Calculated properties

junction between LaScO3 and KNbO3, coherently strained to (001)-oriented LaScO3 | a dielectric-dependent hybrid with spin–orbit coupling | VBM of LaScO3 relative to KNbO3: -0.278 eV | computed E_g(LaScO3): 6.168 eV | computed E_g(KNbO3): 2.785 eV
junction between SrSnO3 and La0.5Y0.5Sc0.75Lu0.25O3, coherently strained to (001)-oriented PrScO3 | a dielectric-dependent hybrid with spin–orbit coupling | VBM of SrSnO3 relative to La0.5Y0.5Sc0.75Lu0.25O3: -0.898 eV | computed E_g(SrSnO3): 4.331 eV | computed E_g(La0.5Y0.5Sc0.75Lu0.25O3): 6.153 eV
β-AlGaO3/β-Al1.5In0.25Ga0.25O3 on β-Ga2O3(001) | a dielectric-dependent hybrid with spin–orbit coupling (remark: this method failed a lab check: barrier for holes) | VBM of β-AlGaO3 relative to β-Al1.5In0.25Ga0.25O3: 0.174 eV
junction between KNbO3 and CaZr0.75Ti0.25O3, coherently strained to (001)-oriented YScO3 | a dielectric-dependent hybrid with spin–orbit coupling | VBM of KNbO3 relative to CaZr0.75Ti0.25O3: 0.370 eV | computed E_g(KNbO3): 2.945 eV | computed E_g(CaZr0.75Ti0.25O3): 5.018 eV
junction between Zn0.25Cd0.5Mg0.25S and GaAs, coherently strained to (110)-oriented GaAs | HSE06 with spin–orbit coupling | VBM of Zn0.25Cd0.5Mg0.25S relative to GaAs: -1.687 eV | computed E_g(Zn0.25Cd0.5Mg0.25S): 2.842 eV | computed E_g(GaAs): 1.304 eV
junction between KNbO3 and KNb0.5Sb0.5O3, coherently strained to (001)-oriented NaNbO3 | a dielectric-dependent hybrid with spin–orbit coupling | VBM of KNbO3 relative to KNb0.5Sb0.5O3: 0.572 eV | computed E_g(KNbO3): 2.996 eV | computed E_g(KNb0.5Sb0.5O3): 5.080 eV
junction between Sr0.5Pb0.5Hf0.25Ti0.75O3 and LaScO3, coherently strained to (001)-oriented La0.5Y0.5Al0.25Sc0.75O3 | a dielectric-dependent hybrid with spin–orbit coupling | VBM of Sr0.5Pb0.5Hf0.25Ti0.75O3 relative to LaScO3: 0.873 eV | computed E_g(Sr0.5Pb0.5Hf0.25Ti0.75O3): 2.645 eV | computed E_g(LaScO3): 6.212 eV
junction between ZnSeTe (Te content 43.75%) and In0.5625Al0.4375As0.5625P0.4375, coherently strained to (110)-oriented In0.375Ga0.625As | HSE06 with spin–orbit coupling | VBM of ZnSe0.5625Te0.4375 relative to In0.5625Al0.4375As0.5625P0.4375: -0.029 eV | computed E_g(ZnSe0.5625Te0.4375): 1.928 eV | computed E_g(In0.5625Al0.4375As0.5625P0.4375): 1.734 eV